Calculated properties

Q: What does r²SCAN+rVV10 give for Ba2ScAlTe5 (barium scandium aluminum telluride) [Cmc21] (for T = 600 K)?
A: The κph is 0.72 W m⁻¹ K⁻¹, the isotope-pure lattice thermal conductivity (LTC) is 0.73 W m⁻¹ K⁻¹, the κL at 100 nm grain size is 0.64 W m⁻¹ K⁻¹, the thermal diffusivity due to phonons is 0.61 mm²/s, the isochoric heat capacity per unit volume is 1.19 MJ/(m³ K) and the heat-capacity-weighted mean anharmonic linewidth relative to frequency (%) is 3.9.

Q: What does DFT (r2SCAN) give for chalcopyrite-type LiN2P (for T = 600 K)?
A: The κph is 19 W m⁻¹ K⁻¹, the isotope-pure lattice thermal conductivity (LTC) is 19 W m⁻¹ K⁻¹, the κL at 100 nm grain size is 13 W m⁻¹ K⁻¹, the thermal diffusivity due to phonons is 5.0 mm²/s, the isochoric heat capacity per unit volume is 3.74 MJ/(m³ K) and the heat-capacity-weighted mean anharmonic linewidth relative to frequency (%) is 1.3.

Task: estimate the r²SCAN+rVV10 result for ScOI (scandium oxyiodide) [C2/m] (for T = 300 K).
Answer: κph 4.0 W m⁻¹ K⁻¹, isotope-pure lattice thermal conductivity (LTC) 4.0 W m⁻¹ K⁻¹, κL at 100 nm grain size 3.3 W m⁻¹ K⁻¹, thermal diffusivity due to phonons 2.5 mm²/s, isochoric heat capacity per unit volume 1.57 MJ/(m³ K) and heat-capacity-weighted mean anharmonic linewidth relative to frequency (%) 1.9

Q: What does DFT (r2SCAN) give for Sc2S3 (scandium(III) sulfide) [Fddd] (for T = 600 K)?
A: The κph is 2.6 W m⁻¹ K⁻¹, the isotope-pure lattice thermal conductivity (LTC) is 2.6 W m⁻¹ K⁻¹, the κL at 100 nm grain size is 2.0 W m⁻¹ K⁻¹, the thermal diffusivity due to phonons is 1.4 mm²/s, the isochoric heat capacity per unit volume is 1.89 MJ/(m³ K) and the heat-capacity-weighted mean anharmonic linewidth relative to frequency (%) is 2.9.

Q: What does DFT (r2SCAN) give for MgPtF6 (magnesium platinum fluoride) [R-3] (for T = 600 K)?
A: The κph is 4.8 W m⁻¹ K⁻¹, the isotope-pure lattice thermal conductivity (LTC) is 4.8 W m⁻¹ K⁻¹, the κL at 100 nm grain size is 4.0 W m⁻¹ K⁻¹, the thermal diffusivity due to phonons is 1.5 mm²/s, the isochoric heat capacity per unit volume is 3.17 MJ/(m³ K) and the heat-capacity-weighted mean anharmonic linewidth relative to frequency (%) is 4.7.

Task: estimate the DFT (r2SCAN) result for ordered In0.5Al0.5P [I-42d] (for T = 600 K).
Answer: a-axis lattice thermal conductivity 12 W m⁻¹ K⁻¹, κ_lat (b axis) 12 W m⁻¹ K⁻¹ and κph ∥ c 12 W m⁻¹ K⁻¹

Q: What does r²SCAN+U give for BaSr2CrO5 (barium strontium chromium oxide) [I4/mcm] (for T = 300 K)?
A: The a-axis lattice thermal conductivity is 1.8 W m⁻¹ K⁻¹, the κ_lat (b axis) is 1.8 W m⁻¹ K⁻¹ and the κph ∥ c is 1.7 W m⁻¹ K⁻¹.

Task: estimate the DFT (r2SCAN) result for BaAl4S7 [Pmn21] (at 300 K).
Answer: κph 1.1 W m⁻¹ K⁻¹, isotope-pure lattice thermal conductivity (LTC) 1.1 W m⁻¹ K⁻¹, κL at 100 nm grain size 1.0 W m⁻¹ K⁻¹, thermal diffusivity due to phonons 0.72 mm²/s, isochoric heat capacity per unit volume 1.54 MJ/(m³ K) and heat-capacity-weighted mean anharmonic linewidth relative to frequency (%) 2.7